Computed values

| crystal | symmetry | system | theory | result |
|---|---|---|---|---|
| LaYBi | I4/mmm | - | DFT-r2SCAN | maximum atomic magnetic moment μ_max 0.55 Bohr magnetons; magnetization 0.21 T; modulus of the electron spin polarization P(E_F) 14 %; lowest energy among non-FM spin configurations, referenced to FM 19 meV per magnetic atom |
| SrMg3O4 | Pm-3m, no. 221 | - | DFT-r2SCAN | Voigt–Reuss–Hill shear modulus 94.02 GPa; polycrystalline Young's modulus (Hill) 228.4 GPa; ν_H 0.214; aggregate compressional wave velocity V_P 8.132 km/s; v_t (polycrystal) 4.903 km/s; Debye temperature from elastic constants 706.6 K |
| CsPdSn4 | I4/mcm, no. 140 | - | DFT-r2SCAN | compression modulus 23 GPa |
| Cs2TiS3 | Cmcm | - | r2SCAN+rVV10 | V/N 30.6 Å³/atom |
| InGaSeTe | R3m | - | PET-OMAD-S+D3(BJ) (machine-learned potential) | Voigt–Reuss–Hill shear modulus 19.87 GPa; polycrystalline Young's modulus (Hill) 50.08 GPa; C11 74.30 GPa; C12 24.82 GPa; C13 16.83 GPa; C33 53.70 GPa |
| AcInO3 | Pnma, no. 62 | - | DFT-HSE06 | calculated electronic band gap 3.92 eV |
| MnRuO4 | I41md, no. 109 | - | DFT-HSE06 | maximum atomic magnetic moment μ_max 2.60 Bohr magnetons; magnetization 0.00 T |
| KBa2NbO5 | I4/mcm | - | DFT-r2SCAN | V/N 18.6 Å³/atom |
| B2 MgAu | Pm-3m, no. 221 | uniaxial [001] strain of -0.8% | PET-OMat-S (machine-learned potential) | lowest optical-branch frequency at the BZ center (negative for an imaginary mode) 188.4 1/cm |
| rock-salt lanthanum monosulfide | Fm-3m, no. 225 | pressure: 2 GPa | DFT-PBE | near-Fermi-level density of states (DOS, window half-width ≈ 0.2 eV) 0.556 states/eV per atom; mean magnitude of the group velocity on the Fermi surface 7.222 10⁵ m/s; isotropically averaged Drude plasma energy 5.844 eV; mean ρ_0 × λ over crystal directions 11.19 10⁻¹⁶ Ω m² |
| lanthanum monobromide (LaBr) | P-3m1, no. 164 | - | vdW-DF-cx | crystal density 4.85 g cm⁻³; energy above the convex hull of competing phases 226 meV/atom; density of states at the Fermi level 0.27 per eV per atom |
| CdI2-type hafnium diselenide | - | nanosheet, 4L | PET-OMat-S+D3(BJ) (machine-learned potential) | cleavage energy 0.45 J/m^2 |